Computed values

At the r2SCAN+U level, Ba2FeNbO6 (space group Fm-3m) (at 300 K) shows a frequency at 50% cumulative lattice thermal conductivity for 100 nm grains of 148 cm^-1 and a frequency at 90% cumulative lattice thermal conductivity for 100 nm grains of 307 cm^-1.

At the optB86b-vdW level, Ag4SnSe5 (space group I4/m) shows a ρ of 7.31 g/cm^3, an energy relative to the most stable decomposition products of 17 meV/atom and a DOS(E_F) of 0.49 per eV per atom.

According to r2SCAN+rVV10, Au3Cs6ICl2 (space group C2/m) has a number of electrons in occupied 5p states per Cs atom of 6.0, an occupied Cs 5p band center relative to the valence band maximum of -7.39 eV, a number of electrons in occupied 5d states per Au atom of 10, an occupied Au 5d band center relative to the valence band maximum of -1.11 eV, a number of electrons in occupied 5p states per I atom of 5.7 and an occupied I 5p band center relative to the valence band maximum of -1.01 eV.

At the HSE12 level, a nanosheet of TaS2H (space group R3m) (layer count 4) shows a calculated energy gap of 3.12 eV.

According to SCAN, Sn3Pb2Si3 (space group P3m1) has a calculated energy gap of 0.00 eV.

At the DFT (PBEsol) level, GaCoFeV (space group F-43m) shows a net spin moment of 0.24 μB/atom.

At the r2SCAN+rVV10 shifted to the HSE06 gap level, SmBrClF (space group R3m) shows a n(E ⊥ c) at 589 nm of 1.89 and a refractive index at 589 nm for light polarized along c of 1.86.

At the DFT (r2SCAN) level, a neutral Ca vacancy in Ca2AuZn7 (space group P-4m2) (Ca-rich) shows an energy of formation with atoms fixed at their unrelaxed positions of 3.17 eV.

At the DFT (r2SCAN) level, GaCu5Sc6 (space group Cmmm) shows an unscreened intraband plasma energy of 3.90 eV, a minimum Drude plasma frequency over polarization directions of 3.82 eV, a lowest plasmon frequency of 13.23 eV, a −ε_1/ε_2 at 633 nm of 0.08, an absorptance averaged over the solar spectrum in the opaque limit of 44 % and a visible light transmittance of a 10 nm film of 45 %.

At the DFT (r2SCAN) level, ZnMg2S3 (space group Cc) shows a centroid of the Mg-projected phonon DOS of 264 cm^-1, a centroid of the Zn-projected phonon DOS of 144 cm^-1 and a centroid of the S-projected phonon DOS of 250 cm^-1.

According to DFT (r2SCAN), Zn3Au4Mn2 (space group C2/m) has a net spin moment of 0.00 μB/atom.

At the WC level, TiZrN (space group Cmmm) (remark: doubtful: it includes the strain energy of another functional's geometry) shows a ΔE_mix vs. Pnnm Zr2N and Pnnm Ti2N of 28.70 meV/atom.

At the DFT (r2SCAN) level, Zn3LaP3 (space group P6_3/m) shows an ab-plane hole mass of 0.61 mₑ and a hole mass parallel to the c-axis of 0.16 mₑ.

According to DFT (r2SCAN), Fe3B2 (space group P4/mbm) has a saturation magnetization of 1.90 T and a spin polarization at E_F of -32 %.

At the DFT (r2SCAN) level, the (100) face of AlVO3 (space group P2_1/m) (9.8 Å thin film) (remark: not the ground state) shows an E_vac − E_CBM of 4.10 eV.

According to DFT (r2SCAN), PbOHAt (space group Pnma) has a H-site V_zz of 4.27 ×10²¹ V/m², an asymmetry parameter of the electric field gradient at H of 0.00, a H quadrupolar coupling magnitude of 0.295 MHz, a highest pure quadrupole resonance frequency of hydrogen of 0.222 MHz, an At-site V_zz of 17.1 ×10²¹ V/m² and an asymmetry parameter of the electric field gradient at At of 0.18.

According to DFT (r2SCAN), Ba3ZnON2 (space group P4/mmm) has a Zn-site V_zz of -20.4 ×10²¹ V/m², an asymmetry parameter of the electric field gradient at Zn of 0.00, a Zn quadrupolar coupling magnitude of 60.2 MHz, a highest pure quadrupole resonance frequency of zinc of 18.1 MHz, an O-site V_zz of -2.31 ×10²¹ V/m² and an asymmetry parameter of the electric field gradient at O of 0.00.

According to r2SCAN+rVV10, GdNaCs2P2 (space group Ibam) has a saturation magnetization of 0.41 T.

According to r2SCAN+rVV10, Y4SiPTe2 (space group P2/m) has a ρλ along the worst axis of 37.4 ×10⁻¹⁶ Ω m².

At the r2SCAN with HSE06 band edges level, H at an interstitial site (H_i) in SrSF (space group Cmce) shows an unpaired-spin count for q = +1 of 0.00, an unpaired-spin count for q = 0 of 1 and an unpaired-spin count for q = -1 of 0.00.

According to r2SCAN+rVV10, C8H20N10Ni (space group P2_1/c) has a d_NN(N–H) of 1.01 Å, a d_NN(C–H) of 1.08 Å, a d_NN(C–N) of 1.31 Å and a d_NN(Ni–N) of 1.84 Å.

At the DFT (r2SCAN) level, RuLa3 (space group Pnma) shows a high-frequency edge of the phonon DOS of 146 cm^-1, a mean phonon frequency of 76 cm^-1, a Debye temperature θ_D from the average phonon frequency of 146 K, a largest frequency gap in the phonon band structure of 8 cm^-1, a zero-point vibrational energy (ZPVE) of 14.1 meV/atom and a specific heat capacity at constant volume c_V (T = 298 K) of 0.190 J g⁻¹ K⁻¹.

According to r2SCAN+rVV10, SnHgTl2Te4 (space group I-42m) has a ΔE_f of -0.29 eV/atom.

At the MACE-MPA-0 (machine-learned potential) level, Ge5SnS5Te (space group P3m1) (remark: doubtful: it relaxed to a cell whose proportions differ from the given one's by over 8%) shows a bulk modulus B_0 of 18 GPa.